{"compound": "rhombohedral Ba3SeO6", "space_group": "#148", "method": "r²SCAN", "shear modulus [GPa]": 25.4, "Young's modulus [GPa]": 70.5, "Poisson ratio": 0.39, "density [g/cm³]": 6.15, "hydrostatic bulk modulus [GPa]": 106, "universal anisotropy index": 4.1}
{"compound": "tetragonal Y4CSe3", "space_group": "#139", "method": "r²SCAN", "wavelength (dip in reflectance) [nm]": 680, "reflectance (dip in reflectance) [%]": 13}
{"compound": "D024 TiPd3", "space_group": "#194", "method": "r²SCAN", "absorption of a small sphere in water (400 to 700 nm) [μm²/μm³]": 7.7, "absorption of a small sphere in water (700 to 1350 nm) [μm²/μm³]": 1.8}
{"compound": "tetragonal AuCuIn4", "space_group": "#123", "system": "(101)-oriented surface, 7.4 Å thick layer", "method": "HSE", "remark": "doubtful: it includes the strain energy of another functional's geometry", "surface energy [J/m²]": 0.7}
{"compound": "hexagonal GeSb4Te7", "system": "spin-restricted", "method": "r2SCAN+D4", "density [g/cm³]": 6.30, "expt.": "GeSb4Te7 (trigonal, P-3m1): density = 6.503 g/cm³ (calculated from lattice parameters)"}
{"compound": "tetragonal AgCuCdSiS4", "space_group": "#82", "method": "r²SCAN", "mean static permittivity": 9.5, "mean polar phonon [meV]": 31, "mean phonon [meV]": 27}
{"compound": "Sm2Pd2Cd", "space_group": "P4/mbm", "method": "r²SCAN", "field gradient Vzz (Pd) [×10²¹ V/m²]": 9.64, "field gradient's asymmetry (Pd)": 0.49, "quadrupole coupling size (Pd) [MHz]": 154, "highest NQR line (Pd) [MHz]": 44.2, "field gradient Vzz (Cd) [×10²¹ V/m²]": 5.98, "field gradient's asymmetry (Cd)": 0.00}
{"compound": "monoclinic Y6C2N", "space_group": "#12", "method": "r²SCAN", "bulk modulus [GPa]": 69}